DFT results

Rh₂WO₆ (#136)
functional: r2SCAN+SOC
remark: The undoped crystal's own electrons and holes change the coefficient by 10 μV/K or more up to 10²⁰ per cm³ at 300 K, up to 10²¹ at 600 K and up to 10²¹ at 900 K, and the second set's often at heavier doping and lower temperature too. Those values, of which some even have their sign reversed, hang on the gap, and on giving electrons and holes the same relaxation time. r2SCAN usually makes a gap too narrow. HSE06 gives these bands a gap of 1.21 eV
n_i at room temperature: 2.9e+19 cm⁻³
n_i at 600 K: 1.2e+20 cm⁻³
n_i at 900 K: 2.8e+20 cm⁻³

SrIr2Ge2 (I4/mmm)
functional: r2SCAN+SOC
remark: The undoped crystal's own electrons and holes change the coefficient by 10 μV/K or more up to 10²¹ per cm³ at 300 K, up to 10²¹ at 600 K and up to 10²¹ at 900 K, and the second set's often at heavier doping and lower temperature too. Those values, of which some even have their sign reversed, hang on the overlap, and on giving electrons and holes the same relaxation time. HSE06 gives these bands no gap
n_i at room temperature: 3.7e+21 cm⁻³
n_i at 600 K: 3.7e+21 cm⁻³
n_i at 900 K: 3.8e+21 cm⁻³